DFT results

Task: estimate the PET-OMat-S (machine-learned potential) result for the cobalt tin germanide Co₃Sn₂Ge₂ [Immm].
Answer: unit cell volume (Z = 2) 221.5 Å³

Task: estimate the r2SCAN+D4 result for Ti5Ge3 [P63/mcm].
Answer: unit cell volume (16 atoms) 254.7 Å³ and volume per atom 15.92 Å³

Q: What does WC give for Cu4Zn2SnPbS8 [Pm]?
A: The unit cell volume (Z = 1) is 320.5 Å³ and the volume per atom is 20.03 Å³.

Task: estimate the PBEsol result for Cu2O [Pn-3m].
Answer: unit cell volume (Z = 2) 75.16 Å³

Task: estimate the PBE result for Zr2Nb7Ga [P4/mmm].
Answer: unit cell volume 187.8 Å³ and number of formula units Z 1

Task: estimate the r2SCAN result for MgNi21Pt42Ag8 [P3m1].
Answer: unit cell volume (72 atoms) 1038 Å³ and volume per atom 14.42 Å³

Task: estimate the r2SCAN+D3(BJ) result for the strontium silver zinc silicide SrAgZnSi₂ [I4̄m2].
Answer: unit cell volume (10 atoms) 191.6 Å³

Task: estimate the r2SCAN result for Cu4GaSn [Cmcm].
Answer: unit cell volume (24 atoms) 341.5 Å³ and volume per atom 14.23 Å³

Q: What does PBEsol give for In₅P₄Sb [I4̄m2]?
A: The unit cell volume (20 atoms) is 540.0 Å³.

Q: What does PET-MAD-S 1.6 (machine-learned potential) give for CsCl-type ruthenium monosilicide?
A: The unit cell volume is 24.75 Å³ and the number of formula units Z is 1.

Task: estimate the HSE06 result for the tantalum platinum germanide TaPtGe [Pnma].
Answer: unit cell volume (Z = 4) 190.5 Å³

Q: What does PBEsol give for B2 AlIr?
A: The unit cell volume (Z = 1) is 26.75 Å³ and the volume per atom is 13.38 Å³.

Task: estimate the r2SCAN+rVV10 result for GeIn₂Se₄ [C2/m].
Answer: unit cell volume (14 atoms) 348.5 Å³

Q: What does r2SCAN give for intermetallic CdPtAu₆ [I4/mmm]?
A: The unit cell volume (Z = 2) is 279.8 Å³.

Task: estimate the HSE06 result for Be₄HgSe₂Te₃ [R3m].
Answer: unit cell volume (hexagonal axes) 673.7 Å³ and number of formula units Z 3

Q: What does r2SCAN+U give for thallium hexafluoroantimonate (TlSbF₆) [R3̄m]?
A: The unit cell volume (hexagonal axes) is 401.8 Å³ and the number of formula units Z is 3.

Task: estimate the PBEsol result for the tin germanide SnGe₉ [Imm2].
Answer: unit cell volume (20 atoms) 480.6 Å³

Q: What does r2SCAN give for Ti3Mn3IrRh2Sn3 [Imm2]?
A: The unit cell volume is 354.1 Å³ and the number of atoms in the cell is 24.

Task: estimate the PBEsol result for LiMg2In2 [Cmcm].
Answer: unit cell volume 424.2 Å³, number of formula units Z 4 and volume per atom 21.21 Å³

Q: What does r2SCAN give for intermetallic MgRu₄Sn₃ [R3]?
A: The unit cell volume (hexagonal axes) is 399.8 Å³ and the number of formula units Z is 3.

Task: estimate the SevenNet-l3i5 (machine-learned potential) result for SrMg2P2 [P-3m1].
Answer: unit cell volume (Z = 1) 117.2 Å³

Task: estimate the r2SCAN result for intermetallic Zr₂Ir₂Zn [Immm].
Answer: unit cell volume (10 atoms) 178.8 Å³

Q: What does optB88-vdW give for BiGeSbSe₄ [Cm]?
A: The unit cell volume is 776.1 Å³, the number of atoms in the cell is 28 and the volume per atom is 27.72 Å³.

Task: estimate the PBE+D3(BJ) result for Nb₂SSe₂Te [P3m1].
Answer: unit cell volume (6 atoms) 129.2 Å³

Task: estimate the PET-OMat-S (machine-learned potential) result for the niobium molybdenum carbide NbMo₃C₄ [Fmm2].
Answer: unit cell volume 343.2 Å³ and number of atoms in the cell 32

Task: estimate the HSE06+D3 result for PbCuAsS3 [Pmn21].
Answer: unit cell volume (24 atoms) 514.1 Å³

Q: What does r2SCAN give for ErNiGa2 [Cmcm]?
A: The unit cell volume (Z = 4) is 265.8 Å³.

Task: estimate the r2SCAN result for BC₇Cs [P6̄m2].
Answer: unit cell volume 132.9 Å³ and number of formula units Z 1

Q: What does r2SCAN give for Ni5B3 [I4/mcm]?
A: The unit cell volume (32 atoms) is 269.8 Å³.

Q: What does r2SCAN give for intermetallic Na₂HgGa [F4̄3m]?
A: The unit cell volume is 345.0 Å³ and the number of formula units Z is 4.

Q: What does AM05 give for Heusler GaHfNi₂?
A: The unit cell volume (Z = 4) is 215.4 Å³.

Q: What does r2SCANh give for Ag₁₆Cd₇MgS₃₂Si₈ [Cm]?
A: The unit cell volume (128 atoms) is 2836 Å³ and the volume per atom is 22.16 Å³.